Computed values

- copper selenate in #20: DFT (r2SCAN) C44 49.9 GPa, C55 23.4 GPa, C66 23.3 GPa
- BaFeO4 in Pnma: r2SCAN+U C44 0.3 GPa, C55 27.5 GPa, C66 18.0 GPa
- CaCr$_2$(P$_2$O$_7$)$_2$ in #1: r2SCAN+U C11 138 GPa, C12 72.1 GPa, C13 41.7 GPa, C22 215 GPa, C23 32.1 GPa, C33 205 GPa
- Hf3Ni4Ge2Si2 in Immm: DFT (r2SCAN) C44 109 GPa, C55 98.2 GPa, C66 135 GPa
- BaFe(SeO4)2 in P-1: r2SCAN+U C24 -12.8 GPa, C25 1.2 GPa, C26 1.8 GPa, C34 0.1 GPa, C35 0.1 GPa, C36 0.2 GPa
- Mg$_2$Pd$_3$In in #164: DFT (r2SCAN) C11 182 GPa, C12 89.0 GPa, C13 73.5 GPa, C33 207 GPa, C44 28.8 GPa, C14 -26.3 GPa
- C7H8O in P21: r2SCAN+rVV10 C46 -4.9 GPa
- VPd6Pt2 in Fmmm: DFT (r2SCAN) C44 91.2 GPa, C55 103 GPa, C66 101 GPa